DFT results

DFT (r2SCAN) predicts that hexagonal Pt3Nb5O [P63/mcm] has a wavelength of the dip in R(λ) of 460 nm and a R_min at the reflectivity dip of 50 %. DFT (r2SCAN) predicts that rhombohedral Al2Au4MgLa [R-3m] has a wavelength of the dip in R(λ) of 450 nm and a R_min at the reflectivity dip of 54 %. DFT (r2SCAN) predicts that monoclinic Au3Pd4Ti2 [C2/m] has a wavelength of the dip in R(λ) of 630 nm and a R_min at the reflectivity dip of 54 %. DFT (r2SCAN) gives cubic Rh7Sb [Fm-3m] a wavelength of the dip in R(λ) of 420 nm and a R_min at the reflectivity dip of 61 %. DFT (r2SCAN) gives tetragonal Zn2Cu5Ti [I4/mmm] a wavelength of the dip in R(λ) of 660 nm and a R_min at the reflectivity dip of 51 %. DFT (r2SCAN) predicts that cubic FeMnV6 [Pm-3] has a wavelength of the dip in R(λ) of 410 nm and a R_min at the reflectivity dip of 52 %. DFT (r2SCAN) predicts that rhombohedral NbTa2In2S6 [R32] has a wavelength of the dip in R(λ) of 570 nm and a R_min at the reflectivity dip of 29 %. DFT (r2SCAN) predicts that tetragonal Fe3V2Nb [P4/mmm] has a wavelength of the dip in R(λ) of 530 nm and a R_min at the reflectivity dip of 49 %. DFT (r2SCAN) gives orthorhombic In4CuIrSr2 [Amm2] a wavelength of the dip in R(λ) of 560 nm and a R_min at the reflectivity dip of 48 %. DFT (r2SCAN) predicts that HfPtCu [I4mm] has a wavelength of the dip in R(λ) of 400 nm and a R_min at the reflectivity dip of 40 %. r2SCAN+rVV10 predicts that monoclinic NbTiSe4 [P2/m] has a wavelength of the dip in R(λ) of 490 nm and a R_min at the reflectivity dip of 23 %. DFT (r2SCAN) predicts that tetragonal Al2Ir2NiCrTi2 [P-4m2] has a wavelength of the dip in R(λ) of 440 nm and a R_min at the reflectivity dip of 45 %. DFT (r2SCAN) predicts that Ti2FeCoPt2Al2 [P-4m2] has a wavelength of the dip in R(λ) of 610 nm and a R_min at the reflectivity dip of 46 %. DFT (r2SCAN) predicts that tetragonal Ga2Nb2Y [I4/mmm] has a wavelength of the dip in R(λ) of 670 nm and a R_min at the reflectivity dip of 40 %. DFT (r2SCAN) predicts that Ti2Rh3Al [P-3m1] has a wavelength of the dip in R(λ) of 490 nm and a R_min at the reflectivity dip of 44 %. DFT (r2SCAN) gives Y6AgAu5 [Cmmm] a wavelength of the dip in R(λ) of 400 nm and a R_min at the reflectivity dip of 29 %. DFT (r2SCAN) gives Ni5CuAl6 [Cmmm] a wavelength of the dip in R(λ) of 650 nm and a R_min at the reflectivity dip of 29 %. DFT (r2SCAN) predicts that cubic SnCuLaCa [F-43m] has a wavelength of the dip in R(λ) of 680 nm and a R_min at the reflectivity dip of 43 %. DFT (r2SCAN) gives tetragonal Ir4MnTi5 [P4/mmm] a wavelength of the dip in R(λ) of 720 nm and a R_min at the reflectivity dip of 53 %. DFT (r2SCAN) predicts that orthorhombic In3AgPd2YLa2 [Amm2] has a wavelength of the dip in R(λ) of 400 nm and a R_min at the reflectivity dip of 47 %. DFT (r2SCAN) predicts that ScMgCd2 [Fm-3m] has a wavelength of the dip in R(λ) of 530 nm and a R_min at the reflectivity dip of 38 %. DFT (r2SCAN) gives tetragonal Pd5La2Si [I4mm] a wavelength of the dip in R(λ) of 420 nm and a R_min at the reflectivity dip of 38 %. DFT (r2SCAN) predicts that orthorhombic InPtTe [Pca21] has a wavelength of the dip in R(λ) of 670 nm and a R_min at the reflectivity dip of 43 %. DFT (r2SCAN) predicts that tetragonal RhMo2V3 [P4/mmm] has a wavelength of the dip in R(λ) of 450 nm and a R_min at the reflectivity dip of 57 %. DFT (r2SCAN) predicts that cubic Al2CuTi3C [Fd-3m] has a wavelength of the dip in R(λ) of 420 nm and a R_min at the reflectivity dip of 45 %. DFT (r2SCAN) predicts that orthorhombic Au4Y3Si4 [Immm] has a wavelength of the dip in R(λ) of 400 nm and a R_min at the reflectivity dip of 49 %. DFT (r2SCAN) predicts that tetragonal In6NiY [P4/mmm] has a wavelength of the dip in R(λ) of 740 nm and a R_min at the reflectivity dip of 60 %. DFT (r2SCAN) predicts that monoclinic Pd6RuTa2 [C2/m] has a wavelength of the dip in R(λ) of 410 nm and a R_min at the reflectivity dip of 56 %. DFT (r2SCAN) predicts that hexagonal Zn3Cu2Hf3 [P-62m] has a wavelength of the dip in R(λ) of 510 nm and a R_min at the reflectivity dip of 50 %. DFT (r2SCAN) predicts that BaRhIrAs2 [I-4m2] has a wavelength of the dip in R(λ) of 480 nm and a R_min at the reflectivity dip of 36 %. DFT (r2SCAN) gives orthorhombic Pt6TaMg5 [Cmmm] a wavelength of the dip in R(λ) of 720 nm and a R_min at the reflectivity dip of 58 %. DFT (r2SCAN) gives cubic GaRh2Sc [Fm-3m] a wavelength of the dip in R(λ) of 500 nm and a R_min at the reflectivity dip of 34 %.